Calculated properties

r²SCAN + spin-orbit coupling gives LiGaV4O8 [I-4] an orbital moments (spins along c, V) of -0.034 μB.
r²SCAN + spin-orbit coupling gives Fe2Pd8Au [C2/m] an orbital moments (spins along b, Au) of 0.023 μB.
r²SCAN + spin-orbit coupling gives CrPd2Pt9 [P4/mmm] an orbital moments (spins along c, Cr) of 0.109 μB and an orbital moments (spins along a, Cr) of 0.139 μB.
r²SCAN + spin-orbit coupling gives V6AlSn [Pm-3] an orbital moments (spins along [111], V) of -0.019 μB and an orbital moments (spins along [2 −1 −1], V) of -0.020 μB.
r²SCAN + spin-orbit coupling gives SrCoZn [Imma] an orbital moments (spins along b, Sr) of 0.000 μB and an orbital moments (spins along b, Co) of 0.090 μB.
r²SCAN + spin-orbit coupling predicts that BaSr2VF8 [P2/m] has an orbital moments (spins along b, V) of -0.028 μB.
r²SCAN + spin-orbit coupling predicts that TiVFeRu [P4mm] has an orbital moments (spins along c, V) of -0.009 μB and an orbital moments (spins along a, V) of -0.013 μB.
r²SCAN + spin-orbit coupling gives VFe4Rh [Cmmm] an orbital moments (spins along c, V) of -0.027 μB and an orbital moments (spins along b, V) of -0.020 μB.
r²SCAN + spin-orbit coupling gives Zr6Co7Al16 [Fm-3m] an orbital moments (spins along a, Zr) of -0.007 μB.
r²SCAN + spin-orbit coupling predicts that VCrNiIr [Pmmm] has an orbital moments (spins along b, Ni) of 0.011 μB.
r²SCAN + spin-orbit coupling predicts that VMn2CoIr2Ga2 [P-4m2] has an orbital moments (spins along c, Ga) of 0.003 μB and an orbital moments (spins along [110], V) of 0.017 μB.
r²SCAN + spin-orbit coupling gives InGaIrO6 [P-31c] an orbital moments (spins along [120], O) of 0.008 μB.
r²SCAN + spin-orbit coupling gives NbNi14Al [P4/mmm] an orbital moments (spins along c, Nb) of -0.005 μB and an orbital moments (spins along a, Nb) of -0.004 μB.
r²SCAN + spin-orbit coupling gives Ta4Mn3Co [Pmmm] an orbital moments (spins along a, Co) of 0.089 μB.
r²SCAN + spin-orbit coupling gives V2CrPtN [P4/mmm] an orbital moments (spins along c, V) of -0.012 μB, an orbital moments (spins along c, Cr) of 0.022 μB, an orbital moments (spins along c, Pt) of 0.004 μB, an orbital moments (spins along a, V) of 0.003 μB and an orbital moments (spins along a, Pt) of 0.003 μB.
r²SCAN + spin-orbit coupling predicts that NaZnF4 [P21/c] has an orbital moments (spins along [1 0 0.12], Zn) of 0.010 μB and an orbital moments (spins along b, Zn) of 0.020 μB.